Computed values

Calculations on trigonal NaPtNpO6 (P-31c) with r²SCAN yield a formation energy relative to the convex hull of 124 meV per atom, a cohesive energy of the solid of 4.95 eV atom⁻¹, a theoretical density of 7.43 g/cc and a formation enthalpy with spin-orbit coupling of -1.877 eV atom⁻¹.